Calculated properties

NbFe₆Ge₆ (P6/mmm, hexagonal) was studied in r2SCAN, where its root-mean-square displacement of Nb along one axis at 298 K equals 0.068 Å, its root-mean-square displacement of Fe along one axis at 298 K equals 0.064 Å and its root-mean-square displacement of Ge along one axis at 298 K equals 0.072 Å.
RbTaCl₆ (C2/c, monoclinic) was studied in r2SCAN+rVV10, where its root-mean-square displacement of Rb along one axis at 298 K equals 0.188 Å, its root-mean-square displacement of Ta along one axis at 298 K equals 0.125 Å and its root-mean-square displacement of Cl along one axis at 298 K equals 0.160 Å.
CrSnIrO₆ (P4₂nm, tetragonal) was studied in r2SCAN+U, where its root-mean-square displacement of Cr along one axis at 298 K equals 0.053 Å, its root-mean-square displacement of Sn along one axis at 298 K equals 0.053 Å, its root-mean-square displacement of Ir along one axis at 298 K equals 0.045 Å and its root-mean-square displacement of O along one axis at 298 K equals 0.068 Å.
Within r2SCAN+rVV10, BaCd₂P₂ (P3̄m1, trigonal) is found to have a root-mean-square displacement of Ba along one axis at 298 K of 0.093 Å, a root-mean-square displacement of Cd along one axis at 298 K of 0.104 Å and a root-mean-square displacement of P along one axis at 298 K of 0.090 Å.
gamma-Er₂Si₂O₇ was studied in r2SCAN, where its root-mean-square displacement of Er along one axis at 298 K equals 0.067 Å, its root-mean-square displacement of Si along one axis at 298 K equals 0.063 Å and its root-mean-square displacement of O along one axis at 298 K equals 0.088 Å.
Within r2SCAN+rVV10, Ba4PdP2 (I-42d) is found to have a root-mean-square displacement of Ba along one axis at 298 K of 0.121 Å, a root-mean-square displacement of Pd along one axis at 298 K of 0.150 Å and a root-mean-square displacement of P along one axis at 298 K of 0.116 Å.
α-Li₇VN₄ was studied in r2SCAN, where its root-mean-square displacement of Li along one axis at 298 K equals 0.107 Å, its root-mean-square displacement of V along one axis at 298 K equals 0.058 Å and its root-mean-square displacement of N along one axis at 298 K equals 0.074 Å.
Within r2SCAN, Ca₂InRhO₆ (P2₁/c, monoclinic) is found to have a root-mean-square displacement of Ca along one axis at 298 K of 0.085 Å, a root-mean-square displacement of In along one axis at 298 K of 0.065 Å, a root-mean-square displacement of Rh along one axis at 298 K of 0.055 Å and a root-mean-square displacement of O along one axis at 298 K of 0.085 Å.
Within r2SCAN, Y₂Mo₄O₁₅ (P2₁/c, monoclinic) is found to have a root-mean-square displacement of Y along one axis at 298 K of 0.084 Å, a root-mean-square displacement of Mo along one axis at 298 K of 0.089 Å and a root-mean-square displacement of O along one axis at 298 K of 0.127 Å.
ordered Mg₂Sn₀.₅Ge₀.₅ (R3̄m, rhombohedral) was studied in r2SCAN, where its root-mean-square displacement of Mg along one axis at 298 K equals 0.107 Å, its root-mean-square displacement of Sn along one axis at 298 K equals 0.093 Å and its root-mean-square displacement of Ge along one axis at 298 K equals 0.092 Å.
Within r2SCAN, L12 NbZn₃ is found to have a root-mean-square displacement of Nb along one axis at 298 K of 0.059 Å and a root-mean-square displacement of Zn along one axis at 298 K of 0.078 Å.
Nb₂NiRuSn₂ (I4̄2d, tetragonal) was studied in r2SCAN, where its root-mean-square displacement of Nb along one axis at 298 K equals 0.062 Å, its root-mean-square displacement of Ni along one axis at 298 K equals 0.067 Å, its root-mean-square displacement of Ru along one axis at 298 K equals 0.059 Å and its root-mean-square displacement of Sn along one axis at 298 K equals 0.066 Å.
BaAlGeF (P4/nmm, tetragonal) was studied in r2SCAN, where its root-mean-square displacement of Ba along one axis at 298 K equals 0.097 Å, its root-mean-square displacement of Al along one axis at 298 K equals 0.095 Å, its root-mean-square displacement of Ge along one axis at 298 K equals 0.092 Å and its root-mean-square displacement of F along one axis at 298 K equals 0.110 Å.
lanarkite-type Pb₂O(SeO₄) was studied in r2SCAN, where its root-mean-square displacement of Pb along one axis at 298 K equals 0.123 Å, its root-mean-square displacement of Se along one axis at 298 K equals 0.113 Å and its root-mean-square displacement of O along one axis at 298 K equals 0.162 Å.
MgSb₂S₄ (C2/m, monoclinic) was studied in r2SCAN+rVV10, where its root-mean-square displacement of Mg along one axis at 298 K equals 0.117 Å, its root-mean-square displacement of Sb along one axis at 298 K equals 0.118 Å and its root-mean-square displacement of S along one axis at 298 K equals 0.114 Å.
Within r2SCAN+U, SrMgVF₆ (P3̄1c, trigonal) is found to have a root-mean-square displacement of Sr along one axis at 298 K of 0.094 Å, a root-mean-square displacement of Mg along one axis at 298 K of 0.095 Å, a root-mean-square displacement of V along one axis at 298 K of 0.090 Å and a root-mean-square displacement of F along one axis at 298 K of 0.122 Å.
Within r2SCAN, AgCuF₃ (P1̄, triclinic) is found to have a root-mean-square displacement of Ag along one axis at 298 K of 0.143 Å, a root-mean-square displacement of Cu along one axis at 298 K of 0.102 Å and a root-mean-square displacement of F along one axis at 298 K of 0.147 Å.
TlSCN (Pbcm) was studied in r2SCAN, where its root-mean-square displacement of Tl along one axis at 298 K equals 0.204 Å, its root-mean-square displacement of C along one axis at 298 K equals 0.181 Å, its root-mean-square displacement of N along one axis at 298 K equals 0.232 Å and its root-mean-square displacement of S along one axis at 298 K equals 0.183 Å.
AgCu₃O₄ (P4₂/m, tetragonal) was studied in r2SCAN, where its root-mean-square displacement of Ag along one axis at 298 K equals 0.115 Å, its root-mean-square displacement of Cu along one axis at 298 K equals 0.096 Å and its root-mean-square displacement of O along one axis at 298 K equals 0.109 Å.
Within r2SCAN, Ba2AgPtO6 (I4/m) is found to have a root-mean-square displacement of Ag along one axis at 298 K of 0.083 Å, a root-mean-square displacement of Ba along one axis at 298 K of 0.099 Å, a root-mean-square displacement of Pt along one axis at 298 K of 0.070 Å and a root-mean-square displacement of O along one axis at 298 K of 0.114 Å.
Na₂ZnBr₄ (Pnma, orthorhombic) was studied in r2SCAN+rVV10, where its root-mean-square displacement of Na along one axis at 298 K equals 0.187 Å, its root-mean-square displacement of Zn along one axis at 298 K equals 0.162 Å and its root-mean-square displacement of Br along one axis at 298 K equals 0.171 Å.
Within r2SCAN, β-SrUO₄ is found to have a root-mean-square displacement of Sr along one axis at 298 K of 0.100 Å, a root-mean-square displacement of U along one axis at 298 K of 0.067 Å and a root-mean-square displacement of O along one axis at 298 K of 0.111 Å.
Within r2SCAN, Cu₃InO₆ (Cmmm, orthorhombic) is found to have a root-mean-square displacement of Cu along one axis at 298 K of 0.061 Å, a root-mean-square displacement of In along one axis at 298 K of 0.078 Å and a root-mean-square displacement of O along one axis at 298 K of 0.073 Å.
Within r2SCAN, ordered Ba₀.₅Ca₁.₅Ge (Pmc2₁, orthorhombic) is found to have a root-mean-square displacement of Ba along one axis at 298 K of 0.120 Å, a root-mean-square displacement of Ca along one axis at 298 K of 0.130 Å and a root-mean-square displacement of Ge along one axis at 298 K of 0.114 Å.